First-principles data

Q: What does r2SCAN+rVV10 give for BaGa2Sb2 (space group Pnma)?
A: The shortest Ga–Ga distance is 2.50 Å, the first-neighbor distance r(Ga–Sb) is 2.66 Å and the first-neighbor distance r(Ba–Ga) is 3.36 Å.

Q: What does r²SCAN give for Nb5Rh4Pt (space group P4/mmm)?
A: The first-neighbor distance r(Nb–Rh) is 2.78 Å and the shortest Pt–Pt distance is 2.84 Å.